Calculated properties

r²SCAN+rVV10 gives β′-AlTiNi2 a spin moment of Ni of 0.00 μB.